Calculated properties

- As₇Ga₆In in Cm, neutral Ga vacancy (site 5 of 6), 42-atom simulation cell: vdW-DF2 (remark: doubtful: the moment doesn't fit the electron count, so bands are partly filled on this k-mesh) total spin magnetic moment of the cell 0.590 μB, maximum site-projected spin moment 0.090 μB
- InO in I4/mmm, Pb substituting for In, 5.56% Pb: DFT-PBEsol (remark: doubtful) total spin magnetic moment of the cell 0.257 μB, maximum site-projected spin moment 0.023 μB
- CsFeF4 in P4/nmm, Ra substituting for Cs (site 2 of 2), 1 in 4: revPBE0 (remark: not the ground state) total spin magnetic moment of the cell 19 μB, maximum site-projected spin moment 4.244 μB
- Al₃AsSb₂ in I4̄m2, neutral As vacancy, 54-atom simulation cell: r2SCAN+D3(BJ) (remark: doubtful) total spin magnetic moment of the cell 0.499 μB, maximum site-projected spin moment 0.039 μB
- CsRbAgSb in P21/m, neutral Sb vacancy, 32-atom cell: PBEsol+D3(BJ) (remark: doubtful) total spin magnetic moment of the cell 0.243 μB, maximum site-projected spin moment 0.006 μB
- CrFCl2 in Immm, S substituting for Cl, 1 in 16: rVV10 total spin magnetic moment of the cell 1 μB, maximum site-projected spin moment 2.450 μB
- Bi₂O₂Se in I4/mmm, Cd atom occupying a Bi lattice site, site fraction 1/10: PBEsol+D3 (remark: doubtful: a missing or small moment may come from starting with too little spin, or none) total spin magnetic moment of the cell 0.000 μB, maximum site-projected spin moment 0.000 μB
- ilmenite-type O₃TiZn, Ni atom occupying a Zn lattice site, x_Ni = 25%: LAK total spin magnetic moment of the cell 2 μB, maximum site-projected spin moment 1.688 μB